[r2SCAN] orthorhombic PrPt (space group Pnma): elastic tensor component C44 = 38.9 GPa, elastic tensor component C55 = 27.8 GPa, elastic tensor component C66 = 37.8 GPa
[r²SCAN with HSE06 band edges] AgZn/Ga2AsSb(110) contact (remark: this method failed its lab check): electron injection barrier = 0.25 eV, hole injection barrier = 0.16 eV